crystal  symmetry  functional  remark  result
fluorite-type YH₂  -  vdW-DF2  -  unit cell volume 147.7 Å³; number of formula units Z 4; volume per atom 12.31 Å³
CaGa2O4  Pnma  PBEsol  -  unit cell volume 345.2 Å³; number of formula units Z 4
orthorhombic In₂Au₅Pd  Pmm2  PBEsol  -  cell volume (8 atoms) 139.6 Å³
orthorhombic Cd₄SSe₂Te  Pmm2  Stillinger-Weber (force field)  -  unit cell volume 227.2 Å³; number of formula units Z 1
rhombohedral Fe₄MnTiSi₂  R3̄m  r2SCAN  -  conventional cell volume (hexagonal axes, Z = 3) 263.5 Å³; volume per atom 10.98 Å³
Ba4IrO6  R-3c  r²SCAN+rVV10  -  unit cell volume (hexagonal axes, Z = 6) 1132 Å³
Ti4Fe3Co  Pmmm  r2SCAN  -  unit cell volume (8 atoms) 104.6 Å³
orthorhombic CuPtCo₂  Pmmm  LDA  -  cell volume V (Z = 1) 46.40 Å³
tetragonal In₃AgAs₂Se₂  P4̄m2  r2SCAN  -  conventional cell volume (8 atoms) 226.6 Å³; volume per atom 28.32 Å³
monoclinic Zr₂HfBa₃P₆  C2/m  r2SCAN  -  unit cell volume 596.6 Å³; number of formula units Z 2; volume per atom 24.86 Å³
tetragonal ZnNi₃  I4/mmm  r2SCAN  -  unit cell volume 88.24 Å³; number of formula units Z 2
CaBe2Ge2-type Ni₂SmAs₂  -  r2SCAN  -  unit cell volume (Z = 2) 162.2 Å³; volume per atom 16.22 Å³
rhombohedral CSi₃  R3m  GFN1-xTB (tight binding)  -  volume of the unit cell (hexagonal axes) 195.3 Å³; number of formula units Z 3
orthorhombic PdCsH₃  Immm  r²SCAN+rVV10  -  unit cell volume 387.6 Å³; number of atoms in the cell 20
SrPt3Ga2  P6/mmm  PET-MAD-S 1.6 (machine-learned potential)  -  unit cell volume (Z = 1) 110.5 Å³
Cs6Gd4O9  P-3m1  r2SCAN  -  unit-cell volume 473.7 Å³; number of atoms in the cell 19
trigonal Al₆PAs₅  P3m1  PET-OMAD-S (machine-learned potential)  -  unit-cell volume 269.6 Å³; number of atoms in the cell 12; volume per atom 22.47 Å³
cubic Rh₂Ba  Fd3̄m  PBEsol  doubtful  cell volume V 467.5 Å³; number of formula units Z 8
orthorhombic Ga₃MgGeN₅  Cmc2₁  r2SCAN  -  unit cell volume (Z = 4) 460.8 Å³; volume per atom 11.52 Å³
trigonal Ta₄Ba₅O₁₅  P3̄m1  optB86b-vdW  -  volume of the conventional unit cell (Z = 1) 343.7 Å³
Janus SnSSe  P3m1  r²SCAN+D3(BJ)  -  unit-cell volume 73.49 Å³; number of formula units Z 1
tetragonal IrLi₄O₅  I4/m  PBE  -  unit-cell volume 189.8 Å³; number of atoms in the cell 20; volume per atom 9.490 Å³
hexagonal Rh₂LaB  P6₂22  r2SCAN  -  cell volume 199.3 Å³; number of atoms in the cell 12
SbICl2  P21/m  HSE06+D3  -  volume of the unit cell 248.8 Å³; number of atoms in the cell 8